{"compound": "Sr2AgZn6Al", "space_group": "C2/m", "method": "r2SCAN meta-GGA", "smallest zinc–zinc separation d_min [Å]": 2.54, "minimum Zn–Al interatomic distance [Å]": 2.57, "minimum Ag–Zn interatomic distance [Å]": 2.63, "minimum Sr–Zn interatomic distance [Å]": 3.27}
{"compound": "PrZn5", "space_group": "P6/mmm", "method": "r2SCAN meta-GGA", "smallest zinc–zinc separation d_min [Å]": 2.60, "minimum Pr–Zn interatomic distance [Å]": 3.10}
{"compound": "bonattite (CuSO4·3H2O)", "method": "r2SCAN meta-GGA", "minimum H–O interatomic distance [Å]": 0.98, "minimum S–O interatomic distance [Å]": 1.47, "minimum Cu–O interatomic distance [Å]": 1.95}
{"compound": "Mg3PN", "space_group": "P21/m", "method": "r2SCAN meta-GGA", "minimum Mg–N interatomic distance [Å]": 2.01, "minimum Mg–P interatomic distance [Å]": 2.57}
{"compound": "BaPdSn2Ge", "space_group": "I4mm", "method": "r2SCAN meta-GGA", "minimum Pd–Ge interatomic distance [Å]": 2.51, "minimum Pd–Sn interatomic distance [Å]": 2.71, "minimum Ba–Ge interatomic distance [Å]": 3.52}
{"compound": "Mg6Ni2Sn", "space_group": "Immm", "method": "r2SCAN meta-GGA", "smallest nickel–nickel separation d_min [Å]": 2.29, "minimum Mg–Ni interatomic distance [Å]": 2.55, "minimum Ni–Sn interatomic distance [Å]": 2.74, "minimum Mg–Sn interatomic distance [Å]": 2.92}
{"compound": "BaZn2F6", "space_group": "C2/m", "method": "r2SCAN meta-GGA", "minimum Zn–F interatomic distance [Å]": 1.96, "minimum Ba–F interatomic distance [Å]": 2.59}
{"compound": "Cs3RbV2O7", "space_group": "C2/m", "method": "r2SCAN meta-GGA", "minimum V–O interatomic distance [Å]": 1.68, "minimum Rb–O interatomic distance [Å]": 2.90, "minimum Cs–O interatomic distance [Å]": 2.93}
{"compound": "SrIr3Al2", "space_group": "P6/mmm", "method": "r2SCAN meta-GGA", "minimum Ir–Al interatomic distance [Å]": 2.51, "minimum Sr–Al interatomic distance [Å]": 3.26}
{"compound": "Li2IrSi3", "space_group": "P63/mmc", "method": "r2SCAN meta-GGA", "smallest silicon–silicon separation d_min [Å]": 2.43, "minimum Ir–Si interatomic distance [Å]": 2.46, "minimum Li–Si interatomic distance [Å]": 2.80}
{"compound": "Ag2PbCdF8", "space_group": "I-4m2", "method": "r2SCAN meta-GGA", "minimum Pb–F interatomic distance [Å]": 2.22, "minimum Cd–F interatomic distance [Å]": 2.36, "minimum Ag–F interatomic distance [Å]": 2.47}
{"compound": "Nb2Mn3Ru", "space_group": "C2/m", "method": "r2SCAN meta-GGA", "smallest manganese–manganese separation d_min [Å]": 2.49, "minimum Mn–Ru interatomic distance [Å]": 2.52, "minimum Nb–Ru interatomic distance [Å]": 2.91}
{"compound": "Co2ZnGa", "space_group": "P4/mmm", "method": "r2SCAN meta-GGA", "minimum Co–Ga interatomic distance [Å]": 2.48, "minimum Co–Zn interatomic distance [Å]": 2.48}
{"compound": "Hg2InF8", "space_group": "C2/m", "method": "r²SCAN+rVV10", "minimum In–F interatomic distance [Å]": 2.06, "minimum Hg–F interatomic distance [Å]": 2.12}
{"compound": "ZrTiFe2Ir2Al2", "space_group": "P-4m2", "method": "r2SCAN meta-GGA", "minimum Fe–Al interatomic distance [Å]": 2.59, "minimum Ir–Al interatomic distance [Å]": 2.59, "minimum Ti–Fe interatomic distance [Å]": 2.59, "minimum Ti–Ir interatomic distance [Å]": 2.59, "minimum Zr–Fe interatomic distance [Å]": 2.67}
{"compound": "K2BeF4", "space_group": "Pnma", "method": "r2SCAN meta-GGA", "minimum Be–F interatomic distance [Å]": 1.54, "minimum K–F interatomic distance [Å]": 2.63}
{"compound": "matlockite-type BaIF", "space_group": "P4/nmm", "method": "r²SCAN+rVV10", "minimum Ba–F interatomic distance [Å]": 2.68, "minimum Ba–I interatomic distance [Å]": 3.58}
{"compound": "CsLaFeZr6Cl18", "space_group": "P-31c", "method": "r²SCAN+rVV10", "minimum Fe–Zr interatomic distance [Å]": 2.41, "minimum Zr–Cl interatomic distance [Å]": 2.55, "minimum La–Cl interatomic distance [Å]": 2.80, "minimum Cs–Cl interatomic distance [Å]": 3.80}
{"compound": "ZnNi4O8", "space_group": "R-3m", "method": "r2SCAN meta-GGA", "minimum Ni–O interatomic distance [Å]": 1.86, "minimum Zn–O interatomic distance [Å]": 2.11}
{"compound": "ScNbS4", "space_group": "C2/m", "method": "r²SCAN+rVV10", "minimum Nb–S interatomic distance [Å]": 2.43, "minimum Sc–S interatomic distance [Å]": 2.54}
{"compound": "Ag5SbS4Br2", "space_group": "Amm2", "method": "r2SCAN meta-GGA", "minimum Sb–S interatomic distance [Å]": 2.37, "minimum Ag–S interatomic distance [Å]": 2.52, "minimum Ag–Br interatomic distance [Å]": 2.75}
{"compound": "C5H14AsNO4", "space_group": "P21", "method": "r²SCAN+rVV10", "minimum H–O interatomic distance [Å]": 1.01, "minimum H–N interatomic distance [Å]": 1.04, "minimum C–H interatomic distance [Å]": 1.09, "minimum As–O interatomic distance [Å]": 1.65}
{"compound": "AuPbSb", "space_group": "P63mc", "method": "r²SCAN+rVV10", "minimum Au–Sb interatomic distance [Å]": 2.73, "minimum Au–Pb interatomic distance [Å]": 3.05}
{"compound": "Sr2Ga2Al", "space_group": "C2/m", "method": "r2SCAN meta-GGA", "minimum Ga–Al interatomic distance [Å]": 2.71, "minimum Sr–Ga interatomic distance [Å]": 3.23}